PBEsol+D3(BJ) gives F2 I1 Na1 (space group R-3m) a unit-cell volume (hexagonal axes) of 246.2 Å³, a number of atoms in the cell of 12 and a volume per atom of 20.52 Å³.
AM05 gives Ba4BiTe2Br (space group I4/mmm) a volume of the unit cell (16 atoms) of 678.0 Å³ and a volume per atom of 42.37 Å³.
r2SCAN+rVV10 predicts that Be4 Hg1 Se5 (space group I-4) has a cell volume V (20 atoms) of 378.8 Å³.
PBEsol gives half-Heusler LiZnN a unit-cell volume of 114.8 Å³, a number of formula units Z of 4 and a volume per atom of 9.563 Å³.
PET-MAD-S 1.6 (machine-learned potential) gives Ag1 Pd2 Pt2 (space group C2/m) a volume of the unit cell (10 atoms) of 154.6 Å³.
PBEsol predicts that fcc Pd has a unit cell volume of 58.13 Å³, a number of atoms in the cell of 4 and a volume per atom of 14.53 Å³.
GFN1-xTB (tight binding) predicts that Mo1 Nb1 S1 Se3 (space group P3m1) has a unit-cell volume (Z = 1) of 109.5 Å³.
PBE predicts that MgZn3O4 (space group Amm2) has a unit cell volume (16 atoms) of 197.3 Å³.
r2SCANh gives zinc-blende ZnS a cell volume V of 156.6 Å³ and a number of atoms in the cell of 8.
r2SCAN+SOC predicts that H6 Rb2 Sn1 (space group P-3m1) has a conventional cell volume (Z = 1) of 144.2 Å³.
PBEsol predicts that Bi1 In1 La1 Se4 Tl1 (space group P2/m) has a unit-cell volume of 237.1 Å³ and a number of formula units Z of 1.
MACE-MPA-0 (machine-learned potential) gives Co2 Cu1 Sn2 (space group Pmma) a cell volume of 153.7 Å³, a number of formula units Z of 2 and a volume per atom of 15.37 Å³.